{"formula": "CuMnVO4", "sg": "Cmcm", "xc": "r2SCAN+U", "density [g/cc]": 4.76, "E_hull (compound itself excluded from the hull) [meV per atom]": 9}